According to DFT (r2SCAN), Na₂AcCrH₈ (space group P3̄m1, No. 164) has an energy above hull of 39 meV/atom, a cohesive energy of 2.65 eV/atom, a density of 3.99 g/cm³ and a formation energy with spin-orbit coupling of -0.331 eV/atom.